Sr3Pd2O6 in C2/c; DFT (r2SCAN); static dielectric constant: 13